- monoclinic Pu2BaK3O9 (space group Cm): r2SCAN shifted to the HSE06 gap n (λ = 589 nm, E at 23° to a) 2.14, refractive index along the b axis at 589 nm 2.16, RI at 589 nm (23° from the c axis) 2.18
- tetragonal OsNaCsO4 (space group I-4): r2SCAN shifted to the HSE06 gap n(E ⊥ c) at 589 nm 1.89, n (E ∥ c, λ = 589 nm) 1.68
- triclinic C6H16Cu2N2O12 (space group P-1): r2SCAN+rVV10 shifted to the HSE06 gap n (λ = 589 nm, E at 53° to a) 1.46, refractive index for 589 nm light polarised at an angle of 18° to the b-axis 1.67, RI at 589 nm (28° from the c axis) 1.80
- trigonal MnCaTlBr6 (space group P-3): r2SCAN+U+rVV10 shifted to the HSE06 gap n(E ⊥ c) at 589 nm 1.89, n (E ∥ c, λ = 589 nm) 1.45
- Ca2AgF6 (space group P42/mnm): r2SCAN shifted to the HSE06 gap n(E ⊥ c) at 589 nm 1.56, n (E ∥ c, λ = 589 nm) 1.54
- monoclinic NbTlCsCl6 (space group C2/c): r2SCAN+rVV10 shifted to the HSE06 gap RI at 589 nm (40° from the c axis) 1.82, refractive index along the b axis at 589 nm 1.82, n (λ = 589 nm, E at 34° to a) 1.88
- monoclinic MnF3 (space group C2/c): r2SCAN+U shifted to the HSE06 gap n (λ = 589 nm, E at 21° to a) 1.73, RI at 589 nm (14° from the c axis) 1.94, refractive index along the b axis at 589 nm 1.97
- triclinic C12H22Se2Si2 (space group P-1): r2SCAN+rVV10 shifted to the HSE06 gap refractive index for 589 nm light polarised at an angle of 33° to the b-axis 1.69, n (λ = 589 nm, E at 37° to a) 1.74, RI at 589 nm (23° from the c axis) 1.86
- rhombohedral AcKSeS (space group R3m): r2SCAN+rVV10 shifted to the HSE06 gap n(E ⊥ c) at 589 nm 2.26, n (E ∥ c, λ = 589 nm) 2.14
- Y2SnI2 (space group P-3m1): r2SCAN+rVV10 shifted to the HSE06 gap n(E ⊥ c) at 589 nm 1.53, n (E ∥ c, λ = 589 nm) 3.35
- K2AuSbCl6 (space group P1): r2SCAN+rVV10 shifted to the HSE06 gap RI at 589 nm (16° from the c axis) 1.88, refractive index for 589 nm light polarised at an angle of 44° to the b-axis 1.94, n (λ = 589 nm, E at 43° to a) 2.01
- tetragonal ScCuOS (space group P4/nmm): r2SCAN shifted to the HSE06 gap n(E ⊥ c) at 589 nm 2.91, n (E ∥ c, λ = 589 nm) 2.83
- orthorhombic Cs5SbS4F2 (space group Amm2): r2SCAN+rVV10 shifted to the HSE06 gap index of refraction along a at a wavelength of 589 nm 1.84, refractive index along the b axis at 589 nm 1.82, n (E ∥ c, λ = 589 nm) 1.84
- BiGa2Al(BO3)4 (space group C2): r2SCAN shifted to the HSE06 gap + spin-orbit coupling n (λ = 589 nm, E at 49° to a) 1.88, refractive index along the b axis at 589 nm 1.96, RI at 589 nm (26° from the c axis) 1.97
- orthorhombic CaN2H14B2 (space group Pbcn): r2SCAN+rVV10 shifted to the HSE06 gap index of refraction along a at a wavelength of 589 nm 1.61, refractive index along the b axis at 589 nm 1.61, n (E ∥ c, λ = 589 nm) 1.60
- orthorhombic Rb2B2S5 (space group Pnma): r2SCAN+rVV10 shifted to the HSE06 gap index of refraction along a at a wavelength of 589 nm 2.03, refractive index along the b axis at 589 nm 1.70, n (E ∥ c, λ = 589 nm) 2.16